Boltzmann equation in PET-OMat, on a structure that the potential relaxed and DFT didn't predicts that PtCuF₆ (P1̄) (temperature: 300) (remark: without scattering by spins) has a lattice thermal conductivity along the b axis at 300 K from the Boltzmann transport equation with a machine-learning potential of 2.02 W m⁻¹ K⁻¹ and a κph ∥ c (300 K, BTE, ML potential) of 2.72 W m⁻¹ K⁻¹.